DFT results

Pb8TlO4Br9 (P4/n) by r2SCAN + SOC → r²SCAN bandgap including SOC 2.77 eV